{"formula": "Pt(SO4)2", "sg": "C2/m", "case": "hole-type charge carriers", "xc": "r²SCAN + spin-orbit coupling", "remark": "The holes are so heavy that they may hop rather than move in bands, which the calculation assumes", "thermoelectric power at 300 K and a carrier density of 1e+18 cm⁻³ [μV/K]": 766, "thermoelectric power at 300 K and a carrier density of 1e+19 cm⁻³ [μV/K]": 568, "thermoelectric power at 300 K and a carrier density of 1e+20 cm⁻³ [μV/K]": 370, "thermoelectric power at 300 K and a carrier density of 1e+21 cm⁻³ [μV/K]": 175}
{"formula": "Ag3Sc(PO4)2", "sg": "C2/m", "case": "hole-type charge carriers", "xc": "r²SCAN + spin-orbit coupling", "remark": "The holes are so heavy that they may hop rather than move in bands, which the calculation assumes", "thermoelectric power at 300 K and a carrier density of 1e+18 cm⁻³ [μV/K]": 780, "thermoelectric power at 300 K and a carrier density of 1e+19 cm⁻³ [μV/K]": 582, "thermoelectric power at 300 K and a carrier density of 1e+20 cm⁻³ [μV/K]": 384, "thermoelectric power at 300 K and a carrier density of 1e+21 cm⁻³ [μV/K]": 185}
{"formula": "α-LiNbWO6", "case": "hole-type charge carriers", "xc": "HSE06 + spin-orbit coupling", "thermoelectric power at 300 K and a carrier density of 1e+18 cm⁻³ [μV/K]": 612, "thermoelectric power at 300 K and a carrier density of 1e+19 cm⁻³ [μV/K]": 415, "thermoelectric power at 300 K and a carrier density of 1e+20 cm⁻³ [μV/K]": 223, "thermoelectric power at 300 K and a carrier density of 1e+21 cm⁻³ [μV/K]": 65}
{"formula": "CdZnTe2", "sg": "R3m", "case": "hole-type charge carriers", "xc": "HSE06 + spin-orbit coupling", "thermoelectric power at 300 K and a carrier density of 1e+18 cm⁻³ [μV/K]": 378, "thermoelectric power at 300 K and a carrier density of 1e+19 cm⁻³ [μV/K]": 201, "thermoelectric power at 300 K and a carrier density of 1e+20 cm⁻³ [μV/K]": 98, "thermoelectric power at 300 K and a carrier density of 1e+21 cm⁻³ [μV/K]": 27}
{"formula": "La2ZnTi2O8", "sg": "P-4m2", "case": "conduction electrons", "xc": "r²SCAN + spin-orbit coupling", "thermoelectric power at 300 K and a carrier density of 1e+18 cm⁻³ [μV/K]": -571, "thermoelectric power at 300 K and a carrier density of 1e+19 cm⁻³ [μV/K]": -373, "thermoelectric power at 300 K and a carrier density of 1e+20 cm⁻³ [μV/K]": -176, "thermoelectric power at 300 K and a carrier density of 1e+21 cm⁻³ [μV/K]": -29}
{"formula": "YSeS", "sg": "Immm", "case": "hole-type charge carriers", "xc": "HSE06 + spin-orbit coupling", "thermoelectric power at 300 K and a carrier density of 1e+18 cm⁻³ [μV/K]": 581, "thermoelectric power at 300 K and a carrier density of 1e+19 cm⁻³ [μV/K]": 384, "thermoelectric power at 300 K and a carrier density of 1e+20 cm⁻³ [μV/K]": 203, "thermoelectric power at 300 K and a carrier density of 1e+21 cm⁻³ [μV/K]": 59}
{"formula": "SrCdBi2", "sg": "I4/mmm", "case": "electrons", "xc": "HSE06 + spin-orbit coupling", "thermoelectric power at 300 K and a carrier density of 1e+18 cm⁻³ [μV/K]": -107, "thermoelectric power at 300 K and a carrier density of 1e+19 cm⁻³ [μV/K]": -107, "thermoelectric power at 300 K and a carrier density of 1e+20 cm⁻³ [μV/K]": -106, "thermoelectric power at 300 K and a carrier density of 1e+21 cm⁻³ [μV/K]": -22}
{"formula": "monoclinic LiVO3", "sg": "C2/c", "case": "holes", "xc": "r²SCAN + spin-orbit coupling", "remark": "The holes are so heavy that they may hop rather than move in bands, which the calculation assumes", "thermoelectric power at 300 K and a carrier density of 1e+18 cm⁻³ [μV/K]": 767, "thermoelectric power at 300 K and a carrier density of 1e+19 cm⁻³ [μV/K]": 569, "thermoelectric power at 300 K and a carrier density of 1e+20 cm⁻³ [μV/K]": 371, "thermoelectric power at 300 K and a carrier density of 1e+21 cm⁻³ [μV/K]": 177}
{"formula": "Sr3P3N7", "sg": "P2/c", "case": "electrons", "xc": "r²SCAN + spin-orbit coupling", "thermoelectric power at 300 K and a carrier density of 1e+18 cm⁻³ [μV/K]": -619, "thermoelectric power at 300 K and a carrier density of 1e+19 cm⁻³ [μV/K]": -423, "thermoelectric power at 300 K and a carrier density of 1e+20 cm⁻³ [μV/K]": -245, "thermoelectric power at 300 K and a carrier density of 1e+21 cm⁻³ [μV/K]": -103}
{"formula": "Bi2Te2S", "sg": "P2_1/m", "case": "conduction electrons", "xc": "HSE06 + spin-orbit coupling", "thermoelectric power at 300 K and a carrier density of 1e+18 cm⁻³ [μV/K]": -297, "thermoelectric power at 300 K and a carrier density of 1e+19 cm⁻³ [μV/K]": -175, "thermoelectric power at 300 K and a carrier density of 1e+20 cm⁻³ [μV/K]": -102, "thermoelectric power at 300 K and a carrier density of 1e+21 cm⁻³ [μV/K]": -23}
{"formula": "Y3Ag3SnS8", "sg": "R-3m", "case": "hole-type charge carriers", "xc": "HSE06 + spin-orbit coupling", "thermoelectric power at 300 K and a carrier density of 1e+18 cm⁻³ [μV/K]": 590, "thermoelectric power at 300 K and a carrier density of 1e+19 cm⁻³ [μV/K]": 393, "thermoelectric power at 300 K and a carrier density of 1e+20 cm⁻³ [μV/K]": 207, "thermoelectric power at 300 K and a carrier density of 1e+21 cm⁻³ [μV/K]": 37}
{"formula": "Ge2SeS", "sg": "R3m", "case": "conduction electrons", "xc": "r²SCAN + spin-orbit coupling", "remark": "The undoped crystal's own electrons and holes change the coefficient by 10 μV/K or more up to 10¹⁹ per cm³ at 600 K and up to 10¹⁹ at 900 K, and the second set's often at heavier doping and lower temperature too. Those values hang on the gap, and on giving electrons and holes the same relaxation time. r2SCAN usually makes a gap too narrow. HSE06 gives these bands a gap of 0.64 eV", "thermoelectric power at 300 K and a carrier density of 1e+18 cm⁻³ [μV/K]": -513, "thermoelectric power at 300 K and a carrier density of 1e+19 cm⁻³ [μV/K]": -319, "thermoelectric power at 300 K and a carrier density of 1e+20 cm⁻³ [μV/K]": -146, "thermoelectric power at 300 K and a carrier density of 1e+21 cm⁻³ [μV/K]": -37}
{"formula": "CuAuSe4", "sg": "P21/m", "case": "electrons", "xc": "HSE06 + spin-orbit coupling", "thermoelectric power at 300 K and a carrier density of 1e+18 cm⁻³ [μV/K]": -384, "thermoelectric power at 300 K and a carrier density of 1e+19 cm⁻³ [μV/K]": -194, "thermoelectric power at 300 K and a carrier density of 1e+20 cm⁻³ [μV/K]": -59}
{"formula": "6H-Ba3ZnSb2O9", "case": "conduction electrons", "xc": "r²SCAN + spin-orbit coupling", "thermoelectric power at 300 K and a carrier density of 1e+18 cm⁻³ [μV/K]": -350, "thermoelectric power at 300 K and a carrier density of 1e+19 cm⁻³ [μV/K]": -164, "thermoelectric power at 300 K and a carrier density of 1e+20 cm⁻³ [μV/K]": -51}
{"formula": "PtIn6Si2O9", "sg": "Fm-3m", "case": "conduction electrons", "xc": "r²SCAN + spin-orbit coupling", "thermoelectric power at 300 K and a carrier density of 1e+18 cm⁻³ [μV/K]": -470, "thermoelectric power at 300 K and a carrier density of 1e+19 cm⁻³ [μV/K]": -276, "thermoelectric power at 300 K and a carrier density of 1e+20 cm⁻³ [μV/K]": -108, "thermoelectric power at 300 K and a carrier density of 1e+21 cm⁻³ [μV/K]": -29}
{"formula": "MgZn3O4", "sg": "Pmn2_1", "case": "hole-type charge carriers", "xc": "r²SCAN + spin-orbit coupling", "thermoelectric power at 300 K and a carrier density of 1e+18 cm⁻³ [μV/K]": 676, "thermoelectric power at 300 K and a carrier density of 1e+19 cm⁻³ [μV/K]": 479, "thermoelectric power at 300 K and a carrier density of 1e+20 cm⁻³ [μV/K]": 289, "thermoelectric power at 300 K and a carrier density of 1e+21 cm⁻³ [μV/K]": 129}
{"formula": "Tl2Te3", "sg": "C2/c", "case": "hole-type charge carriers", "xc": "HSE06 + spin-orbit coupling", "thermoelectric power at 300 K and a carrier density of 1e+18 cm⁻³ [μV/K]": 466, "thermoelectric power at 300 K and a carrier density of 1e+19 cm⁻³ [μV/K]": 274, "thermoelectric power at 300 K and a carrier density of 1e+20 cm⁻³ [μV/K]": 128, "thermoelectric power at 300 K and a carrier density of 1e+21 cm⁻³ [μV/K]": 61}
{"formula": "K2ZrGe2O7", "sg": "C2/c", "case": "holes", "xc": "r²SCAN + spin-orbit coupling", "thermoelectric power at 300 K and a carrier density of 1e+18 cm⁻³ [μV/K]": 708, "thermoelectric power at 300 K and a carrier density of 1e+19 cm⁻³ [μV/K]": 510, "thermoelectric power at 300 K and a carrier density of 1e+20 cm⁻³ [μV/K]": 315, "thermoelectric power at 300 K and a carrier density of 1e+21 cm⁻³ [μV/K]": 142}
{"formula": "BaCaCr2O8", "sg": "P-3m1", "case": "conduction electrons", "xc": "HSE06 + spin-orbit coupling", "thermoelectric power at 300 K and a carrier density of 1e+18 cm⁻³ [μV/K]": -763, "thermoelectric power at 300 K and a carrier density of 1e+19 cm⁻³ [μV/K]": -564, "thermoelectric power at 300 K and a carrier density of 1e+20 cm⁻³ [μV/K]": -367, "thermoelectric power at 300 K and a carrier density of 1e+21 cm⁻³ [μV/K]": -174}
{"formula": "Li3AlMo2O6(AsO4)2", "sg": "P-1", "case": "electrons", "xc": "r²SCAN + spin-orbit coupling", "thermoelectric power at 300 K and a carrier density of 1e+18 cm⁻³ [μV/K]": -698, "thermoelectric power at 300 K and a carrier density of 1e+19 cm⁻³ [μV/K]": -499, "thermoelectric power at 300 K and a carrier density of 1e+20 cm⁻³ [μV/K]": -304, "thermoelectric power at 300 K and a carrier density of 1e+21 cm⁻³ [μV/K]": -126}
{"formula": "SeO2", "sg": "P4_2/mbc", "case": "conduction electrons", "xc": "HSE06 + spin-orbit coupling", "thermoelectric power at 300 K and a carrier density of 1e+18 cm⁻³ [μV/K]": -543, "thermoelectric power at 300 K and a carrier density of 1e+19 cm⁻³ [μV/K]": -347, "thermoelectric power at 300 K and a carrier density of 1e+20 cm⁻³ [μV/K]": -168, "thermoelectric power at 300 K and a carrier density of 1e+21 cm⁻³ [μV/K]": -45}
{"formula": "BiGa2OF7", "sg": "Imm2", "case": "electrons", "xc": "r²SCAN + spin-orbit coupling", "thermoelectric power at 300 K and a carrier density of 1e+18 cm⁻³ [μV/K]": -668, "thermoelectric power at 300 K and a carrier density of 1e+19 cm⁻³ [μV/K]": -470, "thermoelectric power at 300 K and a carrier density of 1e+20 cm⁻³ [μV/K]": -278, "thermoelectric power at 300 K and a carrier density of 1e+21 cm⁻³ [μV/K]": -112}
{"formula": "YCd4O(BO3)3", "sg": "Cm", "case": "hole-type charge carriers", "xc": "r²SCAN + spin-orbit coupling", "thermoelectric power at 300 K and a carrier density of 1e+18 cm⁻³ [μV/K]": 653, "thermoelectric power at 300 K and a carrier density of 1e+19 cm⁻³ [μV/K]": 455, "thermoelectric power at 300 K and a carrier density of 1e+20 cm⁻³ [μV/K]": 259, "thermoelectric power at 300 K and a carrier density of 1e+21 cm⁻³ [μV/K]": 89}
{"formula": "YSc(AsO4)2", "sg": "I-4m2", "case": "electrons", "xc": "HSE06 + spin-orbit coupling", "thermoelectric power at 300 K and a carrier density of 1e+18 cm⁻³ [μV/K]": -412, "thermoelectric power at 300 K and a carrier density of 1e+19 cm⁻³ [μV/K]": -221, "thermoelectric power at 300 K and a carrier density of 1e+20 cm⁻³ [μV/K]": -78, "thermoelectric power at 300 K and a carrier density of 1e+21 cm⁻³ [μV/K]": -43}
{"formula": "Bi2MgO6", "sg": "P4_2/mnm", "case": "conduction electrons", "xc": "HSE06 + spin-orbit coupling", "thermoelectric power at 300 K and a carrier density of 1e+18 cm⁻³ [μV/K]": -297, "thermoelectric power at 300 K and a carrier density of 1e+19 cm⁻³ [μV/K]": -124, "thermoelectric power at 300 K and a carrier density of 1e+20 cm⁻³ [μV/K]": -33}
{"formula": "CdInAsS", "sg": "R3m", "case": "electrons", "xc": "HSE06 + spin-orbit coupling", "thermoelectric power at 300 K and a carrier density of 1e+18 cm⁻³ [μV/K]": -184, "thermoelectric power at 300 K and a carrier density of 1e+19 cm⁻³ [μV/K]": -59}
{"formula": "BeZnGe2As4", "sg": "I-4", "case": "conduction electrons", "xc": "HSE06 + spin-orbit coupling", "thermoelectric power at 300 K and a carrier density of 1e+18 cm⁻³ [μV/K]": -370, "thermoelectric power at 300 K and a carrier density of 1e+19 cm⁻³ [μV/K]": -187, "thermoelectric power at 300 K and a carrier density of 1e+20 cm⁻³ [μV/K]": -87, "thermoelectric power at 300 K and a carrier density of 1e+21 cm⁻³ [μV/K]": -49}
{"formula": "TlInS2-III", "case": "conduction electrons", "xc": "r²SCAN + spin-orbit coupling", "remark": "The undoped crystal's own electrons and holes change the coefficient by 10 μV/K or more up to 10¹⁸ per cm³ at 600 K and up to 10¹⁹ at 900 K, and the second set's often at heavier doping and lower temperature too. Those values hang on the gap, and on giving electrons and holes the same relaxation time. r2SCAN usually makes a gap too narrow. HSE06 gives these bands a gap of 0.82 eV", "thermoelectric power at 300 K and a carrier density of 1e+18 cm⁻³ [μV/K]": -416, "thermoelectric power at 300 K and a carrier density of 1e+19 cm⁻³ [μV/K]": -224, "thermoelectric power at 300 K and a carrier density of 1e+20 cm⁻³ [μV/K]": -74}
{"formula": "Ag2SiSe3", "sg": "P2_1/c", "case": "hole-type charge carriers", "xc": "r²SCAN + spin-orbit coupling", "remark": "The undoped crystal's own electrons and holes change the coefficient by 10 μV/K or more up to 10¹⁸ per cm³ at 900 K, and the second set's often at heavier doping and lower temperature too. Those values hang on the gap, and on giving electrons and holes the same relaxation time. r2SCAN usually makes a gap too narrow. HSE06 gives these bands a gap of 1.68 eV", "thermoelectric power at 300 K and a carrier density of 1e+18 cm⁻³ [μV/K]": 594, "thermoelectric power at 300 K and a carrier density of 1e+19 cm⁻³ [μV/K]": 397, "thermoelectric power at 300 K and a carrier density of 1e+20 cm⁻³ [μV/K]": 210, "thermoelectric power at 300 K and a carrier density of 1e+21 cm⁻³ [μV/K]": 69}
{"formula": "In3GaO6", "sg": "Cmc21", "case": "electrons", "xc": "r²SCAN + spin-orbit coupling", "thermoelectric power at 300 K and a carrier density of 1e+18 cm⁻³ [μV/K]": -286, "thermoelectric power at 300 K and a carrier density of 1e+19 cm⁻³ [μV/K]": -116, "thermoelectric power at 300 K and a carrier density of 1e+20 cm⁻³ [μV/K]": -30}
{"formula": "Ba4Ti3O10", "sg": "I4/mmm", "case": "holes", "xc": "HSE06 + spin-orbit coupling", "thermoelectric power at 300 K and a carrier density of 1e+18 cm⁻³ [μV/K]": 643, "thermoelectric power at 300 K and a carrier density of 1e+19 cm⁻³ [μV/K]": 447, "thermoelectric power at 300 K and a carrier density of 1e+20 cm⁻³ [μV/K]": 268, "thermoelectric power at 300 K and a carrier density of 1e+21 cm⁻³ [μV/K]": 151}
{"formula": "BaSrHf2O6", "sg": "I-42m", "case": "electrons", "xc": "r²SCAN + spin-orbit coupling", "thermoelectric power at 300 K and a carrier density of 1e+18 cm⁻³ [μV/K]": -484, "thermoelectric power at 300 K and a carrier density of 1e+19 cm⁻³ [μV/K]": -292, "thermoelectric power at 300 K and a carrier density of 1e+20 cm⁻³ [μV/K]": -132, "thermoelectric power at 300 K and a carrier density of 1e+21 cm⁻³ [μV/K]": -44}